Calculated properties

Calculations on triclinic Pd<sub>2</sub>Cu<sub>4</sub>Au<sub>5</sub> (space group P-1) with DFT (r2SCAN) yield a theoretical E<sub>g</sub>^SOC of 0.00 eV. With DFT (r2SCAN), we obtain for cubic HfVFe<sub>4</sub> (space group F-43m) a theoretical E<sub>g</sub>^SOC of 0.00 eV. Calculations on AuGe2Se2 (space group C2/m) with r2SCAN+rVV10 yield a theoretical E<sub>g</sub>^SOC of 0.00 eV. With hybrid DFT (HSE06), we obtain for a randomly mixed alloy of CuAl(Te<sub>1−x</sub>Se<sub>x</sub>)<sub>2</sub> (x = 0.375) (space group I-42d) a theoretical E<sub>g</sub>^SOC of 1.91 eV and a theoretical bowing parameter b of the energy gap of 1.20 eV. Calculations on a randomly mixed alloy of (Sb<sub>x</sub>In<sub>1−x</sub>)<sub>2</sub>S<sub>3</sub> (x = 0.9375) (space group Pnma) with hybrid DFT (HSE06) yield a theoretical E<sub>g</sub>^SOC of 1.79 eV. Calculations on monoclinic Ba<sub>2</sub>Pt<sub>6</sub>SbP (space group C2/m) with DFT (r2SCAN) yield a theoretical E<sub>g</sub>^SOC of 0.00 eV. With DFT (r2SCAN), we obtain for tetragonal NbRuPtZn (space group I-4m2) a theoretical E<sub>g</sub>^SOC of 0.00 eV.